Calculated properties

| formula | symmetry | case | theory | remark | result |
|---|---|---|---|---|---|
| ZrTeO5 | C2/c, #15 | electrons in the conduction band | r2SCAN with spin–orbit coupling | - | highest power factor over relaxation time (300 K) 3.7 ×10¹⁰ W/(m K² s); highest power factor over relaxation time (600 K) 10 ×10¹⁰ W/(m K² s); highest power factor over relaxation time (900 K) 21 ×10¹⁰ W/(m K² s) |
| CaZrO3 (calcium zirconium trioxide) | Cmcm, #63 | electrons in the conduction band | r2SCAN with spin–orbit coupling | - | highest power factor over relaxation time (with a coefficient of at least 100 microvolt per K, 300 K) 4.6 ×10¹⁰ W/(m K² s); highest power factor over relaxation time (with a coefficient of at least 100 microvolt per K, 600 K) 14 ×10¹⁰ W/(m K² s) |
| Ag2CuAsS4 | I-4, #82 | p-type transport | HSE06 with spin–orbit coupling | - | highest power factor over relaxation time (300 K) 21 ×10¹⁰ W/(m K² s); highest power factor over relaxation time (600 K) 52 ×10¹⁰ W/(m K² s); highest power factor over relaxation time (900 K) 70 ×10¹⁰ W/(m K² s) |
| BaMoON2 | C2221, #20 | p-type transport | r2SCAN with spin–orbit coupling | The undoped crystal's own electrons and holes change the coefficient by 10 μV/K or more up to 10¹⁸ per cm³ at 900 K, and the second set's often at heavier doping and lower temperature too. Those values hang on the gap, and on giving electrons and holes the same relaxation time. r2SCAN usually makes a gap too narrow. HSE06 gives these bands a gap of 1.85 eV | highest power factor over relaxation time (300 K) 12 ×10¹⁰ W/(m K² s); highest power factor over relaxation time (600 K) 20 ×10¹⁰ W/(m K² s); highest power factor over relaxation time (900 K) 24 ×10¹⁰ W/(m K² s) |
| AlVMoO7 | Pnma, #62 | electrons in the conduction band | HSE06 with spin–orbit coupling | - | highest power factor over relaxation time (300 K) 10 ×10¹⁰ W/(m K² s); highest power factor over relaxation time (600 K) 13 ×10¹⁰ W/(m K² s); highest power factor over relaxation time (900 K) 13 ×10¹⁰ W/(m K² s) |
| Th2O(PO4)2 (dithorium oxide phosphate) | Cmce, #64 | electrons in the conduction band | r2SCAN with spin–orbit coupling | The electrons are so heavy that they may hop rather than move in bands, which the calculation assumes | highest power factor over relaxation time (300 K) 6.5 ×10¹⁰ W/(m K² s); highest power factor over relaxation time (600 K) 8.0 ×10¹⁰ W/(m K² s); highest power factor over relaxation time (900 K) 7.2 ×10¹⁰ W/(m K² s) |
| BaAgAuSe2 | Cmme, #67 | p-type transport | HSE06 with spin–orbit coupling | - | highest power factor over relaxation time (300 K) 3.3 ×10¹⁰ W/(m K² s); highest power factor over relaxation time (600 K) 8.7 ×10¹⁰ W/(m K² s); highest power factor over relaxation time (900 K) 15 ×10¹⁰ W/(m K² s) |
| Lu2Ta2O7 | Fd-3m, #227 | p-type transport | HSE06 with spin–orbit coupling | - | highest power factor over relaxation time (300 K) 3.3 ×10¹⁰ W/(m K² s); highest power factor over relaxation time (600 K) 6.2 ×10¹⁰ W/(m K² s); highest power factor over relaxation time (900 K) 9.4 ×10¹⁰ W/(m K² s) |
| BaY2S4 | Pnma, #62 | p-type transport | r2SCAN with spin–orbit coupling | - | highest power factor over relaxation time (300 K) 4.9 ×10¹⁰ W/(m K² s); highest power factor over relaxation time (600 K) 13 ×10¹⁰ W/(m K² s); highest power factor over relaxation time (900 K) 21 ×10¹⁰ W/(m K² s) |
| Y3ScO6 | Ia-3, #206 | electrons in the conduction band | r2SCAN with spin–orbit coupling | - | highest power factor over relaxation time (300 K) 3.3 ×10¹⁰ W/(m K² s); highest power factor over relaxation time (600 K) 8.5 ×10¹⁰ W/(m K² s); highest power factor over relaxation time (900 K) 13 ×10¹⁰ W/(m K² s) |
| Zr2ON2 | P1, #1 | p-type transport | r2SCAN with spin–orbit coupling | - | highest power factor over relaxation time (300 K) 8.6 ×10¹⁰ W/(m K² s); highest power factor over relaxation time (600 K) 13 ×10¹⁰ W/(m K² s); highest power factor over relaxation time (900 K) 14 ×10¹⁰ W/(m K² s) |
| TiIrZnAl | F-43m, #216 | p-type transport | r2SCAN with spin–orbit coupling | The undoped crystal's own electrons and holes change the coefficient by 10 μV/K or more up to 10¹⁹ per cm³ at 600 K and up to 10²⁰ at 900 K, and the second set's often at heavier doping and lower temperature too. Those values hang on the gap, and on giving electrons and holes the same relaxation time. HSE06 gives these bands a gap of 0.71 eV | highest power factor over relaxation time (300 K) 24 ×10¹⁰ W/(m K² s); highest power factor over relaxation time (600 K) 83 ×10¹⁰ W/(m K² s); highest power factor over relaxation time (900 K) 130 ×10¹⁰ W/(m K² s) |
| Sr2AlNbO6 (strontium aluminum niobate) | Fm-3m, #225 | p-type transport | HSE06 with spin–orbit coupling | - | highest power factor over relaxation time (300 K) 32 ×10¹⁰ W/(m K² s); highest power factor over relaxation time (600 K) 69 ×10¹⁰ W/(m K² s); highest power factor over relaxation time (900 K) 93 ×10¹⁰ W/(m K² s) |
| La2ScTaO7 | Imma, #74 | electrons in the conduction band | r2SCAN with spin–orbit coupling | - | highest power factor over relaxation time (300 K) 11 ×10¹⁰ W/(m K² s); highest power factor over relaxation time (600 K) 16 ×10¹⁰ W/(m K² s); highest power factor over relaxation time (900 K) 18 ×10¹⁰ W/(m K² s) |
| Cd3(BO3)2 | Pnnm | holes | r2SCAN with spin–orbit coupling | - | highest power factor over relaxation time (300 K) 6.4 ×10¹⁰ W/(m K² s); highest power factor over relaxation time (600 K) 17 ×10¹⁰ W/(m K² s); highest power factor over relaxation time (900 K) 27 ×10¹⁰ W/(m K² s) |
| kesterite CZGeS | I-4, #82 | electrons in the conduction band | r2SCAN with spin–orbit coupling | The undoped crystal's own electrons and holes change the coefficient by 10 μV/K or more up to 10¹⁸ per cm³ at 900 K, and the second set's often at heavier doping and lower temperature too. Those values hang on the gap, and on giving electrons and holes the same relaxation time. r2SCAN usually makes a gap too narrow. HSE06 gives these bands a gap of 1.91 eV | highest power factor over relaxation time (with a coefficient of at least 100 microvolt per K, 300 K) 5.1 ×10¹⁰ W/(m K² s) |
| Sr2Ag2ZrS5 | C2/m, #12 | p-type transport | HSE06 with spin–orbit coupling | - | highest power factor over relaxation time (300 K) 4.0 ×10¹⁰ W/(m K² s); highest power factor over relaxation time (600 K) 9.7 ×10¹⁰ W/(m K² s); highest power factor over relaxation time (900 K) 17 ×10¹⁰ W/(m K² s) |
| Ba2Ca2P2S | I4/mmm | holes | HSE06 with spin–orbit coupling | - | highest power factor over relaxation time (300 K) 11 ×10¹⁰ W/(m K² s); highest power factor over relaxation time (600 K) 22 ×10¹⁰ W/(m K² s) |
| K3VO2(SO4)2 | P21, #4 | p-type transport | HSE06 with spin–orbit coupling | The holes are so heavy that they may hop rather than move in bands, which the calculation assumes | highest power factor over relaxation time (300 K) 0.36 ×10¹⁰ W/(m K² s); highest power factor over relaxation time (600 K) 0.35 ×10¹⁰ W/(m K² s); highest power factor over relaxation time (900 K) 0.45 ×10¹⁰ W/(m K² s) |
| CaHI (calcium hydride iodide) | P4/nmm, #129 | electrons in the conduction band | HSE06 with spin–orbit coupling | - | highest power factor over relaxation time (with a coefficient of at least 100 microvolt per K, 900 K) 34 ×10¹⁰ W/(m K² s) |
| Tl2HgSnTe4 | I-42m, #121 | electrons in the conduction band | HSE06 with spin–orbit coupling | - | highest power factor over relaxation time (300 K) 8.6 ×10¹⁰ W/(m K² s); highest power factor over relaxation time (600 K) 26 ×10¹⁰ W/(m K² s); highest power factor over relaxation time (900 K) 46 ×10¹⁰ W/(m K² s) |
| AgCuAl2Te4 | I-4 | electrons | HSE06 with spin–orbit coupling | - | highest power factor over relaxation time (with a coefficient of at least 100 microvolt per K, 300 K) 1.6 ×10¹⁰ W/(m K² s); highest power factor over relaxation time (with a coefficient of at least 100 microvolt per K, 600 K) 45 ×10¹⁰ W/(m K² s) |
| Sr4Al6O12(SO4) (strontium sulphoaluminate) | I-43m, #217 | electrons in the conduction band | r2SCAN with spin–orbit coupling | - | highest power factor over relaxation time (300 K) 3.0 ×10¹⁰ W/(m K² s); highest power factor over relaxation time (600 K) 8.2 ×10¹⁰ W/(m K² s); highest power factor over relaxation time (900 K) 15 ×10¹⁰ W/(m K² s) |
| CoInTeO6 | P312, #149 | electrons in the conduction band | HSE06 with spin–orbit coupling | - | highest power factor over relaxation time (300 K) 2.5 ×10¹⁰ W/(m K² s); highest power factor over relaxation time (600 K) 6.6 ×10¹⁰ W/(m K² s); highest power factor over relaxation time (900 K) 13 ×10¹⁰ W/(m K² s) |